First-principles data

| Compound | Symmetry | Functional | Result |
|---|---|---|---|
| Mg5BeSb2N2 | P4/mmm | DFT (r2SCAN) | unit-cell volume (Z = 1) 156.4 Å³ |
| AgCuIn2Se4 | I-42m, No. 121 | MACE-MPA-0 (machine-learned potential) | volume of the conventional unit cell 434.8 Å³; number of formula units Z 2; volume per atom 27.17 Å³ |
| HfNbNO3 | P21, No. 4 | DFT (PBEsol) | unit-cell volume (Z = 2) 131.9 Å³; volume per atom 10.99 Å³ |
| magnesium telluride | Pa-3, No. 205 | r2SCAN+rVV10 | cell volume V (16 atoms) 490.7 Å³ |